Q: What does PBEsol+SOC give for U4SbPN4 (Cmmm) (remark: another spin order may be lower)?
A: The magnetic moment per formula unit is 4.60 μB.